crystal & symmetry & system & method & result \\
\hline
ZrTiTe & Pnma, No. 62 & - & r2SCAN & interband ε2 (0.5 eV) 79; interband ε2 (0.75 eV) 54; interband ε2 (1 eV) 39; interband ε2 (1.25 eV) 32; interband ε2 (1.5 eV) 26; interband ε2 (2 eV) 21 \\
CsKMnBr4 & P21/m, No. 11 & - & r2SCAN+U+rVV10 & electron mass (along b) 0.42 m_e; electron mass (at 22° from [101]) 0.46 m_e; electron mass (along [10−1]) 0.56 m_e \\
CsTl5Br6 & C2/m, No. 12 & - & r2SCAN+rVV10 & electron density of states mass 0.55 m_e; effective density of conduction states at 300 K 1e+19 per cm³; distance to the next conduction band 0.53 eV; hole mass 0.90 m_e; hole density of states mass 1.3 m_e; effective density of valence states at 300 K 3.9e+19 per cm³ \\
filled skutterudite EuPt4Ge12 & - & - & r2SCAN & states at Fermi level with spin-orbit coupling 0.53 per eV per atom \\
Zr3NiO(001) & Cmcm, No. 63 & Zr termination above ZrNi & r2SCAN & work function 3.09 eV \\
CaMn2O3 & Immm & - & PBEsol+DMFT & largest lasting moment of a d shell in the paramagnet 4.855 μB; largest instantaneous moment of a d shell 4.870 μB \\
Ba2LaGaSe5 & P-1 & - & r2SCAN+rVV10 & band centre from the valence band top (filled shells, Ga 4s) -6.97 eV; electrons per atom (filled shells, Ga 4p) 1.9; electrons per atom (filled shells, Se 4p) 4.9; band centre from the valence band top (filled shells, Se 4p) -1.50 eV \\
Y6Rh2Al & Immm & - & r2SCAN & elastic constant (C11) 111 GPa; elastic constant (C12) 40.9 GPa; elastic constant (C13) 47.0 GPa; elastic constant (C22) 95.6 GPa; elastic constant (C23) 46.6 GPa; elastic constant (C33) 119 GPa \\
FeNiIr2 & I-4m2, No. 119 & - & r2SCAN & field gradient's asymmetry (Fe) 0.00; field gradient Vzz (Ni) 0.77 ×10²¹ V/m²; field gradient's asymmetry (Ni) 0.00; quadrupole coupling size (Ni) 3.01 MHz; highest NQR line (Ni) 1.51 MHz \\
BaNi2S4 & P21/m, No. 11 & - & r2SCAN & vibrational free energy (50 K) 42 meV/atom; vibrational free energy (100 K) 39 meV/atom; vibrational free energy (200 K) 24 meV/atom; vibrational free energy (298 K) -1 meV/atom; vibrational free energy (600 K) -118 meV/atom; vibrational free energy (1000 K) -331 meV/atom \\
Ta2Mo3 & R-3m & - & PET-OMat-S (machine-learned potential) & volume 16.7 Å³ per atom \\
CaCu2SiS4 & I-42m, No. 121 & - & r2SCAN & electron density of states mass 1.1 m_e; effective density of conduction states at 300 K 2.9e+19 per cm³; distance to the next conduction band 0.11 eV; hole mass 0.98 m_e; hole density of states mass 1.6 m_e; effective density of valence states at 300 K 4.9e+19 per cm³ \\
C14H19NO & Pc, No. 7 & - & r2SCAN+rVV10 & electrons per atom (filled shells, C 2p) 2.9; band centre from the valence band top (filled shells, C 2p) -4.45 eV; electrons per atom (filled shells, H 1s) 0.7; band centre from the valence band top (filled shells, H 1s) -5.15 eV; electrons per atom (filled shells, O 2p) 4.8; band centre from the valence band top (filled shells, O 2p) -3.26 eV \\
Pt8Au & Immm & - & r2SCAN & mean Bader basin volume (Pt) 15.5 Å³; mean Bader basin volume (Au) 15.4 Å³ \\
Y3Mg2Pd3 & P63/mcm, No. 193 & - & r2SCAN & bulk modulus 65 GPa \\
AgGa5Se4S4 & P-42m, No. 111 & at 300 K & r2SCAN & cubic forces at classical thermal displacements percent of harmonic 18; four phonon percent of heat carrying phonons scattering 16; tunnelling percent of conductivity 5 \\